Formula; Symmetry; Method; Bulk/shear modulus ratio; Longitudinal sound velocity [km/s]; Shear wave velocity [km/s]; Average sound velocity [km/s]; Characteristic Debye temperature Θ [K]; Minimum lattice thermal conductivity [W/mK]
tetragonal CaYON; P4/mmm, #123; r²SCAN; 1.35; 7.83; 4.78; 5.28; 648; 1.6
CsPuP2S7; P21/c; r²SCAN+rVV10; 1.93; 3.23; 1.79; 1.99; 200; 0.43